* La₉MgIn₂ (space group P4/mmm, no. 123): DFT-r2SCAN D(EF) 1.09 per eV per atom
* Y2AuZn3 (space group Fmmm): DFT-r2SCAN D(EF) 0.59 per eV per atom
* YMg₃Pt₂ (space group Pmc2₁, no. 26): DFT-r2SCAN D(EF) 0.45 per eV per atom
* rock-salt GeSe (space group Fm-3m): DFT-r2SCAN D(EF) 0.003 per eV per atom
* Lu₃NiRh₂ (space group P4/mmm, no. 123): DFT-r2SCAN D(EF) 0.45 per eV per atom
* CaPtCuGa₂ (space group I-4m2, no. 119): DFT-r2SCAN D(EF) 0.46 per eV per atom
* La₃GeN (space group P4/mbm, no. 127): r2SCAN+rVV10 D(EF) 0.60 per eV per atom
* Hf4GaGe (space group I422): DFT-r2SCAN D(EF) 0.56 per eV per atom
* Y2NiRhAl (space group Imm2): DFT-r2SCAN D(EF) 0.76 per eV per atom
* MgRh5 (space group Cm): DFT-r2SCAN D(EF) 1.17 per eV per atom
* Fe3IrP8 (space group P2/m): DFT-r2SCAN D(EF) 0.14 per eV per atom
* Mg₅Rh₆In (space group Immm, no. 71): DFT-r2SCAN D(EF) 0.42 per eV per atom
* Sc2Rh2Ga (space group Immm): DFT-r2SCAN D(EF) 0.52 per eV per atom
* La₃PdSn₃Ge₂ (space group P-62m, no. 189): DFT-r2SCAN D(EF) 0.48 per eV per atom
* Ni₂Pt₂GeSi (space group P4mm, no. 99): DFT-r2SCAN D(EF) 0.11 per eV per atom
* V₂CrGa (space group Ama2, no. 40): DFT-r2SCAN D(EF) 0.69 per eV per atom